Simulation summary

* ordered Hg₀.₅Zn₀.₅S (space group Cm): r2SCAN highest thickness-shear piezoelectric coupling K² 5.0 %, largest thin-film piezoelectric coefficient e31,f 0.52 C m⁻², largest energy harvesting figure of merit e31,f²/ε 2.3 GPa
* SrCaMgSi₂O₇ (space group P2₁): r2SCAN highest thickness-shear piezoelectric coupling K² 1.9 %, largest thin-film piezoelectric coefficient e31,f 0.37 C m⁻², largest energy harvesting figure of merit e31,f²/ε 1.5 GPa
* MgGa₂Te₄ (space group I4̄): r2SCAN+rVV10 and r2SCAN highest thickness-shear piezoelectric coupling K² 0.4 %, largest thin-film piezoelectric coefficient e31,f 0.11 C m⁻², largest energy harvesting figure of merit e31,f²/ε 0.12 GPa